Calculated properties

1. NaSrBO3 in P21/c, (010) surface, ending in Na over O, from the bulk band edges: hybrid DFT (HSE06) valence band maximum below the vacuum level 5.14 eV
2. LaAlTa2O8 (lanthanum aluminum tantalum oxide) in No. 44: DFT-PBEsol B0 153 GPa
3. Na3Ca3AlP4 in P63mc, at 300 K: DFT (r2SCAN) median MFP of heat-carrying phonons 31 nm, thermal-conductivity-weighted median phonon group velocity 3.2 km s⁻¹, median lifetime of heat-carrying phonons 10 ps
4. SrCa2O3 (strontium calcium oxide) in No. 164, p-type conduction: HSE06 with spin–orbit coupling max. power factor/τ (T = 600 K) 51 ×10¹⁰ W/(m K² s), max. power factor/τ (T = 900 K) 75 ×10¹⁰ W/(m K² s)
5. In3AsTe3 in Cm: HSE06 with spin–orbit coupling Seebeck coefficient S of the undoped material at 300 K along the principal axis of lowest conductivity -655 uV/K, Seebeck coefficient S of the undoped material at 600 K along the principal axis of lowest conductivity -364 uV/K, Seebeck coefficient S of the undoped material at 900 K along the principal axis of lowest conductivity -268 uV/K
6. In3(BF4)2 in No. 166: DFT (r2SCAN) orbital-resolved DOS at EF for In 5s (eV⁻¹ per In atom) 0.018, orbital-resolved DOS at EF for In 5p (eV⁻¹ per In atom) 0.60, orbital-resolved DOS at EF for B 2p (eV⁻¹ per B atom) 0.001, orbital-resolved DOS at EF for F 2p (eV⁻¹ per F atom) 0.009
7. PbPaWO6 in P-31c: DFT (r2SCAN) Pa 5f PDOS per atom integrated over occupied states 1.6, centroid of the occupied Pa 5f PDOS (E_VBM = 0) -4.39 eV, W 5d PDOS per atom integrated over occupied states 3.3, centroid of the occupied W 5d PDOS (E_VBM = 0) -6.05 eV, O 2p PDOS per atom integrated over occupied states 4.7, centroid of the occupied O 2p PDOS (E_VBM = 0) -5.33 eV
8. Re-Fe compound Re2Fe in No. 139, (1 0 3) facet: DFT (r2SCAN) (remark: on (103), next to Fe and Re) r²SCAN barrier height ΔE‡ for dissociating adsorbed N2 0.60 eV, r²SCAN co-adsorption energy of adjacent N2 fragments -3.25 eV
9. C36H38N4O2 in No. 5: r2SCAN+rVV10 principal EFG component Vzz at the O site 16.3 ×10²¹ V/m², EFG asymmetry (O) 0.73, magnitude of e²qQ/h at the O site 10.1 MHz, highest pure quadrupole resonance frequency of oxygen 2.80 MHz
10. BaCu2O2(001)/NaInSe2(10-14) interface: r2SCAN+rVV10 shortest distance across the interface 2.16 angstrom
11. Th-Pb compound Th5Pb4 in No. 193: DFT (r2SCAN) orbital-resolved DOS at EF for Th 6d (eV⁻¹ per Th atom) 0.70, orbital-resolved DOS at EF for Th 5f (eV⁻¹ per Th atom) 0.21, orbital-resolved DOS at EF for Pb 6s (eV⁻¹ per Pb atom) 0.009, orbital-resolved DOS at EF for Pb 6p (eV⁻¹ per Pb atom) 0.22
12. zirconium silicate in No. 141: HSEsol computed direct gap Eg^dir 6.86 eV
13. CuTeBr in No. 14: r2SCAN+rVV10 principal EFG component Vzz at the Cu site -4.92 ×10²¹ V/m², EFG asymmetry (Cu) 0.16, magnitude of e²qQ/h at the Cu site 26.2 MHz, highest pure quadrupole resonance frequency of copper 13.1 MHz, principal EFG component Vzz at the Te site -48.3 ×10²¹ V/m², EFG asymmetry (Te) 0.76
14. Zr-Rh-Al compound ZrRhAl in No. 62: DFT (r2SCAN) unscreened plasma frequency 3.41 eV, rms Fermi velocity ⟨v_F²⟩^(1/2) 3.87 ×10⁵ m/s, ρλ 17.5 ×10⁻¹⁶ Ω m², smallest principal plasma frequency 2.65 eV, maximum plasma frequency 3.83 eV, resistivity scaling figure of merit ρλ for the best axis 14.2 ×10⁻¹⁶ Ω m²
15. Sr2TiIrO6 in C2/m: DFT (r2SCAN) (remark: without LO-TO splitting) highest Γ-point phonon frequency 813 1/cm
16. Tl3AsS3 in No. 160: r2SCAN+rVV10 principal EFG component Vzz at the Tl site -11.1 ×10²¹ V/m², EFG asymmetry (Tl) 0.22, principal EFG component Vzz at the As site -17.9 ×10²¹ V/m², EFG asymmetry (As) 0.00, magnitude of e²qQ/h at the As site 135 MHz, highest pure quadrupole resonance frequency of arsenic 67.3 MHz